First-principles data

RhPb2 in Fm-3m | DFT-HSE06 | calculated energy gap: 0.00 eV; vs experimental value: RhPb2 (C16, I4/mcm): band gap = 0 eV (a metal, no gap)
Ni5Sn in Cmmm | PET-OMat-S (machine-learned potential) | V/N: 12.2 Å³/atom
Li2PbCdO4 in I-42m | DFT-r2SCAN | electron effective mass for density of states calculations: 0.25 mₑ | effective density of states for electrons at T = 300 K: 3.2e+18 per cm³ | hole effective mass: 3.2 mₑ | valence band DOS mass: 15 mₑ | effective density of states in the valence band at 300 K: 1.4e+21 per cm³ | energy separation between the two highest valence bands: 0.01 eV
amorphous InGaZnO4, Zn on Ga's site | DFT-HSE06 (remark: this method failed its lab check; a learned potential made the glass) | CTL standard deviation across sites, (0/-1), relative to E_VBM: 0.14 eV
HfZr2AuN in P4/mmm | DFT-r2SCAN | real part of the dielectric function at 633 nm: 9.0 | absorptive part ε2 of the complex permittivity for 633 nm light: 22
TaFe2Rh in I4/mmm, on the lattice of CrFe2Rh | vdW-DF-cx+SOC | density of states within about 0.2 eV of the Fermi energy: 1.089 states/eV per atom | maximum local spin moment: 0.676 μ_B | largest magnitude of the atomic orbital moment μL: 0.024 μ_B
YAgCuSi2 in I-4m2 | DFT-r2SCAN | intrinsic resistivity at 300 K: 11.0 μΩ cm
La2O2Se in P-3m1, interstitial La | r2SCAN with HSE06 band edges (remark: further charges may be stable) | unpaired-spin count for q = +3: 0.00 | unpaired-spin count for q = +2: 1
lithium zinc phosphide in F-43m | DFT-r2SCAN | static dielectric constant κ: 14.2; vs experimental value: static permittivity = 9.6 (zincblende)
K2LiVCl6 in Fm-3m | r2SCAN+U | EFG asymmetry parameter η at the V site: 0.01 | V quadrupolar coupling constant CQ (absolute value): 9.27 MHz | frequency of the uppermost V NQR line: 1.99 MHz | chlorine electric field gradient (Vzz): 9.76 ×10²¹ V/m² | EFG asymmetry parameter η at the Cl site: 0.21 | Cl quadrupolar coupling constant CQ (absolute value): 19.3 MHz
Ba2OS in Pmn2_1 | r2SCAN+rVV10 and r2SCAN | centre wavenumber of the strongest Raman band: 222 cm⁻¹ | percentage of the total Raman spectral area in the strongest line: 19 | Raman efficiency (strongest line): 61 ×10⁻⁹ per cm per sr | sum of the scattering efficiencies of all Raman lines: 330 ×10⁻⁹ per cm per sr | Tr(ε∞)/3: 4.27
CaNbSi2O7 in C2 | DFT-r2SCAN | convex hull distance ΔE_hull: 44 meV/atom | atomization energy per atom: 6.47 eV per atom | density: 3.75 g/cm3